DFT results

r²SCAN+rVV10 predicts that vacancy-ordered double perovskite SnCs2Cl6 has a cell volume V (Z = 4) of 1088 Å³.
r2SCAN predicts that Y2Au4ZnIn (P4/mmm) has a cell volume V of 162.1 Å³, a number of atoms in the cell of 8 and a volume per atom of 20.26 Å³.
PBEsol predicts that GaPSSe3 (P1) has a unit-cell volume (Z = 1) of 147.3 Å³.
r²SCANh predicts that matlockite-type BaClF (P4/nmm) has a volume of the conventional unit cell of 140.2 Å³ and a number of atoms in the cell of 6.
r2SCAN predicts that GaSc4YN6 (Cm) has a unit cell volume of 283.3 Å³, a number of formula units Z of 2 and a volume per atom of 11.80 Å³.
HSE06 gives Be8Ta3Ti (Fmmm) a unit cell volume (Z = 4) of 542.4 Å³.
r2SCAN gives Sn3NiY (I4/mmm) a cell volume (20 atoms) of 461.8 Å³.
r²SCAN+rVV10 gives Sn2SrO3 (Pcca) a volume of the conventional unit cell (24 atoms) of 538.8 Å³.
PBEsol predicts that Bi2AgCoY2 (R3m) has a unit-cell volume (hexagonal axes) of 423.9 Å³ and a number of formula units Z of 3.
r²SCAN+rVV10 gives Sr2PI (R-3m) a unit cell volume (hexagonal axes) of 409.6 Å³ and a number of atoms in the cell of 12.
vdW-DF predicts that ZnCd4SeTe4 (I-4m2) has a unit cell volume of 697.4 Å³ and a number of formula units Z of 2.
LDA gives IrNb4 (I4/m) a cell volume of 166.6 Å³ and a number of atoms in the cell of 10.
PET-OMat-S (machine-learned potential) predicts that La3AlB (Pm-3m) has a volume of the conventional unit cell (Z = 1) of 147.7 Å³.
PBEsol predicts that TiSiCSn (Pmm2) has a volume of the unit cell (Z = 1) of 68.03 Å³.
r2SCAN gives La4RhPt2 (C2/m) a unit cell volume of 410.2 Å³ and a number of atoms in the cell of 14.
r²SCAN+rVV10 gives RbVC2O6 (R-3m) a unit-cell volume (hexagonal axes, 30 atoms) of 369.6 Å³.